Computed values

According to r2SCAN, orthorhombic CuNi [Pmmn, no. 59] has a Drude plasma frequency of 5.60 eV, a root-mean-square Fermi velocity of 3.80 ×10⁵ m/s, a resistivity–mean free path product (ρλ) of 7.85 ×10⁻¹⁶ Ω m², an ωp,min of 5.18 eV, an ωp,max of 6.10 eV and a ρλ product along the best axis of 6.46 ×10⁻¹⁶ Ω m². At the r2SCAN level, SmRu4Sn6 [I-42m] shows a real part of the relative permittivity at 633 nm of 11 and an ε2 at 633 nm of 15.